Simulation summary

| Compound | Space group | Functional | Remark | Result |
|---|---|---|---|---|
| Lu3MnO6 | Cmc21 | PBE+U | - | volume of the conventional unit cell 499.6 Å³; number of formula units Z 4; volume per atom 12.49 Å³ |
| L10 NiPd | - | PET-OMat-S (machine-learned potential) | - | cell volume 26.34 Å³; number of formula units Z 1; volume per atom 13.17 Å³ |
| Ca4MnCoTa2O12 | P-1 | GGA-PBEsol | doubtful | volume of the unit cell (20 atoms) 224.5 Å³ |
| ZrMoNiSi3 | Amm2 | MS-B86bl | - | volume of the conventional unit cell 179.2 Å³; number of atoms in the cell 12; volume per atom 14.93 Å³ |
| Pt2Te | P63/mmc | r²SCAN | - | volume of the unit cell (6 atoms) 117.3 Å³ |
| Ba2CaCl6 | No. 189 | r2SCAN+rVV10 | - | unit cell volume (9 atoms) 235.8 Å³ |
| Hf2TiCrN4 | No. 10 | GGA-PBE | - | volume of the unit cell 84.12 Å³; number of formula units Z 1 |
| B3AlSb4 | No. 38 | GGA-PBEsol | - | conventional cell volume (Z = 2) 331.4 Å³; volume per atom 20.71 Å³ |
| mercury sulfide (HgS) | No. 154 | DFT-LDA | doubtful: it relaxed to a cell whose proportions differ from the given one's by over 8% | volume of the unit cell (Z = 3) 121.1 Å³ |
| IrRhPt10 | No. 139 | GGA-PBEsol | - | cell volume V 355.7 Å³; number of atoms in the cell 24 |
| NaMoIn2F6 | No. 225 | GGA-PBEsol | - | unit cell volume 627.1 Å³; number of atoms in the cell 40 |
| MnSnS2 | P-3m1 | r2SCAN+rVV10 | - | volume of the unit cell (4 atoms) 82.92 Å³ |
| V2CN | No. 156 | PET-MAD-S 1.6 (machine-learned potential) | - | cell volume V (Z = 3) 105.4 Å³ |
| InAlO3 | P63/mmc | SevenNet-0 (machine-learned potential) | - | unit cell volume (Z = 2) 112.6 Å³ |
| Mn3(AsO4)(OH)4 | No. 62 | r2SCAN+U | - | volume of the conventional unit cell 668.2 Å³; number of formula units Z 4 |
| Zr4NbHgCdTlB8 | No. 156 | GGA-PBEsol | - | conventional cell volume 207.5 Å³; number of formula units Z 1; volume per atom 12.97 Å³ |
| TaCuGa2 | P4/mmm | HSE | - | unit cell volume 58.90 Å³; number of formula units Z 1 |
| SrAg2Te2 | No. 164 | GGA-PBEsol | - | unit cell volume (Z = 1) 140.2 Å³ |
| GeSi15 | Amm2 | Tersoff (force field) | - | cell volume 645.9 Å³; number of formula units Z 2 |
| calcium triphosphide (CaP3) | No. 12 | r²SCAN | - | unit cell volume 324.1 Å³; number of atoms in the cell 16 |
| TiTaRu2 | No. 123 | PET-MAD-S 1.6 (machine-learned potential) | - | unit cell volume 61.02 Å³; number of atoms in the cell 4 |
| lithium iron(III) oxide (LiFeO2) | No. 92 | GGA-PBE | - | unit cell volume (16 atoms) 186.6 Å³; volume per atom 11.66 Å³ |
| Hf2V3Co | R-3m | GGA-PBEsol | - | unit cell volume (hexagonal axes, Z = 3) 271.2 Å³ |
| AlCu | No. 141 | GGA-PBEsol | - | unit cell volume (Z = 4) 105.2 Å³ |